Simulation summary

HfMgZr (I4mm, No. 107) was studied in r2SCAN, where its bare plasma frequency ωpl equals 3.13 eV, its rms band velocity at the Fermi level equals 3.90 ×10⁵ m/s, its interconnect figure of merit ρλ equals 22.2 ×10⁻¹⁶ Ω m², its lowest Drude plasma frequency equals 2.33 eV, its ħω_p (max) equals 3.46 eV and its electrical resistivity times electron mean free path (ρ·λ) for transport along the best axis equals 17.9 ×10⁻¹⁶ Ω m². strontium metaniobate (Pbam, No. 55) was studied in PBEsol, where its elastic Debye temperature θD equals 462.1 K. A sheet of W3Mo2S10 (Cm) (2 layers) was studied in r2SCAN+D3(BJ), where its energy of cleavage equals 0.48 J m⁻². Cd3ClI2P (Pm, No. 6) was studied in r2SCAN+rVV10, where its hull distance equals 44 meV/atom, its E_coh equals 2.30 eV per atom, its ρ equals 4.68 g cm⁻³ and its ΔEf with SOC equals -0.616 eV per atom. Within r2SCAN+D3(BJ), rhenium hexafluoride (R-3, No. 148) (at a pressure of 4 GPa) is found to have a nearest-neighbor distance averaged over all atoms of 1.833 angstrom, a d_min(Re–first shell) of 1.833 angstrom and a longest Re bond length in the first coordination shell of 1.833 angstrom. Holes in Cd3Te2S (P3m1) was studied in r2SCAN + SOC (remark: The undoped crystal's own electrons and holes change the coefficient by 10 μV/K or more up to 10¹⁸ per cm³ at 600 K and up to 10¹⁹ at 900 K, and the second set's often at heavier doping and lower temperature too. Those values, of which some even have their sign reversed, hang on the gap, and on giving electrons and holes the same relaxation time. r2SCAN usually makes a gap too narrow. HSE06 gives these bands a gap of 0.70 eV), where its maximum PF/τ at 600 K with a Seebeck coefficient of at least 100 μV/K in magnitude equals 7.2 ×10¹⁰ W/(m K² s) and its maximum PF/τ at 900 K with a Seebeck coefficient of at least 100 μV/K in magnitude equals 15 ×10¹⁰ W/(m K² s). Within r2SCAN, LaNb2O7Rb2 (Cmcm, No. 63) is found to have an imaginary dielectric function ε2 (interband only) at 3 eV of 0.28 and an imaginary dielectric function ε2 (interband only) at 5 eV of 2.1. Within r2SCAN, BaGaZn (P-6m2, No. 187) is found to have a Ba local moment of 0.03 μ_B and a Ga local moment of 0.05 μ_B.